Calculated properties

compound & symmetry & functional & conventional cell volume (24 atoms) [Å³] & volume per atom [Å³] \\
\hline
C15 HfCo2 & Fd-3m & r²SCAN+D3 & 322.8 & 13.45 \\